Computed values

Q: What does r2SCAN give for PtNbSi in Pnma, no. 62?
A: The unit cell volume is 182.3 Å³, the number of formula units Z is 4 and the volume per atom is 15.19 Å³.

Q: What does PET-OMat-S (machine-learned potential) give for SnCdSeTe in Pmm2?
A: The volume of the unit cell is 149.0 Å³ and the number of formula units Z is 1.